DFT results

Cu₃NiTe₄ (space group P-43m, No. 215), lattice fixed to that of Cu₃ZnTe₄ by LDA → density of states within about 0.2 eV of the Fermi energy 0.613 states/eV per atom
Ti₃Ge (space group Cmcm, No. 63), (010) surface, 9.1 Å thick film by PBEsol → density of states within about 0.2 eV of the Fermi energy 1.156 states/eV per atom
MnAlPb (space group P4/nmm, No. 129), lattice fixed to that of MnAlGe by TASK → density of states within about 0.2 eV of the Fermi energy 0.276 states/eV per atom, spin polarisation near the Fermi level 36.72 %, highest spin magnetic moment among all atomic sites 2.613 μ_B
NbW₂ (space group Cmmm, No. 65) by r2SCAN+rVV10 → density of states within about 0.2 eV of the Fermi energy 0.417 states/eV per atom
Pd₄Cu₃Ge (space group I4/mmm, No. 139) by LDA → density of states within about 0.2 eV of the Fermi energy 0.326 states/eV per atom
YAgCu (space group I4mm, No. 107) by OFR2 → density of states within about 0.2 eV of the Fermi energy 0.418 states/eV per atom, mean Fermi velocity ⟨v_F⟩ 5.640 10⁵ m/s
HfNiAl (space group P-62m, No. 189) by r²SCAN → density of states within about 0.2 eV of the Fermi energy 0.364 states/eV per atom
SrPdAl₃ (space group I4mm, No. 107) by r²SCAN → density of states within about 0.2 eV of the Fermi energy 0.411 states/eV per atom, isotropic shear modulus μ (Hill approximation) 38.96 GPa, Hill Young's modulus E_H 99.35 GPa, C11 131.5 GPa, C12 23.67 GPa, C13 59.17 GPa
Mg₃PtAu₂ (space group P4/mmm, No. 123), (101) surface, 9.1 Å thick film by BEEF-vdW → density of states within about 0.2 eV of the Fermi energy 0.358 states/eV per atom
MnCo₄Al₂In (space group Pmmm, No. 47) by HSE06 → density of states within about 0.2 eV of the Fermi energy 0.372 states/eV per atom, spin polarisation near the Fermi level -28.56 %, highest spin magnetic moment among all atomic sites 3.855 μ_B
SrCuSn (space group P6₃/mmc, No. 194) by LDA → density of states within about 0.2 eV of the Fermi energy 0.862 states/eV per atom
La2NiZn (space group Fm-3m) by optB88-vdW → density of states within about 0.2 eV of the Fermi energy 0.929 states/eV per atom, mean Fermi velocity ⟨v_F⟩ 3.861 10⁵ m/s
Pt₂AuCu (space group P4/mmm, No. 123) by HSE06 → density of states within about 0.2 eV of the Fermi energy 0.449 states/eV per atom, mean Fermi velocity ⟨v_F⟩ 7.788 10⁵ m/s
Ru₃CoNiGa₅ (space group P4mm, No. 99), external pressure of 8 GPa by HSEsol → density of states within about 0.2 eV of the Fermi energy 0.292 states/eV per atom
Pt4GaSn (space group P4/mmm) by PBEsol (remark: doubtful) → density of states within about 0.2 eV of the Fermi energy 0.351 states/eV per atom
Hf₄O (space group Pm-3m, No. 221) by rev-vdW-DF2 → density of states within about 0.2 eV of the Fermi energy 0.709 states/eV per atom, isotropic shear modulus μ (Hill approximation) 84.30 GPa, Hill Young's modulus E_H 212.5 GPa, C11 235.5 GPa, C12 103.9 GPa, C44 99.51 GPa
TaPt (space group P4/nmm, No. 129), +3% (100) biaxial strain by WC → density of states within about 0.2 eV of the Fermi energy 0.484 states/eV per atom, mean Fermi velocity ⟨v_F⟩ 5.497 10⁵ m/s
Zr3Au2In (space group P4/mmm), -1% uniaxial strain along [001] by PBEsol → density of states within about 0.2 eV of the Fermi energy 0.854 states/eV per atom, uniaxial stress (tension positive) -0.805 GPa
Ba₂Sr₃Pd (space group Immm, No. 71), (010) surface, 11.9 Å thick film by HSE12 → density of states within about 0.2 eV of the Fermi energy 0.711 states/eV per atom
1T-TaS2 (space group P-3m1), +2.4% uniaxial strain along [11-20] by r²SCAN → density of states within about 0.2 eV of the Fermi energy 0.528 states/eV per atom, mean Fermi velocity ⟨v_F⟩ 5.186 10⁵ m/s
SrLaAgIn (space group F-43m, No. 216) by HSE06 → density of states within about 0.2 eV of the Fermi energy 0.647 states/eV per atom, mean Fermi velocity ⟨v_F⟩ 4.402 10⁵ m/s, isotropic shear modulus μ (Hill approximation) 19.00 GPa, Hill Young's modulus E_H 49.16 GPa, C11 54.20 GPa, C12 32.51 GPa
GaAl₂BSb₄ (space group R3m, No. 160) by TASK → density of states within about 0.2 eV of the Fermi energy 0.024 states/eV per atom
GaAl₃BSb₅ (space group R3m, No. 160) by vdW-DF → density of states within about 0.2 eV of the Fermi energy 0.035 states/eV per atom
MoWCo₄Ni₂ (space group Cmmm, No. 65), ε_biax = +2.4% in the (010) plane, all other strains zero by BLYP → density of states within about 0.2 eV of the Fermi energy 1.231 states/eV per atom
La₂SbBr₂ (space group P-3m1, No. 164) by HSE06+D3(BJ) → density of states within about 0.2 eV of the Fermi energy 0.299 states/eV per atom
Rh₃ReAs₄ (space group Pm, No. 6) by MS-PBEl → density of states within about 0.2 eV of the Fermi energy 0.531 states/eV per atom
SrIr3Al2 (space group P6/mmm) by PBEsol (remark: doubtful) → density of states within about 0.2 eV of the Fermi energy 0.491 states/eV per atom
Ba₂CaCu₂ZnO₆ (space group P4/mmm, No. 123), (101) surface, 11.0 Å thick film by EV93 → density of states within about 0.2 eV of the Fermi energy 0.227 states/eV per atom
LaYAgAl (space group P4mm, No. 99), lattice fixed to that of LaYAgZn by LDA → density of states within about 0.2 eV of the Fermi energy 0.810 states/eV per atom, mean Fermi velocity ⟨v_F⟩ 2.763 10⁵ m/s
FeCo₃Ge (space group Cmcm, No. 63), external pressure of 2 GPa by HSE06 → density of states within about 0.2 eV of the Fermi energy 0.145 states/eV per atom, spin polarisation near the Fermi level 52.07 %, highest spin magnetic moment among all atomic sites 3.250 μ_B
Ru3Zn (space group Pmmm) by r2SCAN+SOC → density of states within about 0.2 eV of the Fermi energy 0.913 states/eV per atom, mean Fermi velocity ⟨v_F⟩ 4.090 10⁵ m/s
AuPTe2 (space group Pm) by r2SCAN+rVV10 → density of states within about 0.2 eV of the Fermi energy 0.351 states/eV per atom, mean Fermi velocity ⟨v_F⟩ 5.304 10⁵ m/s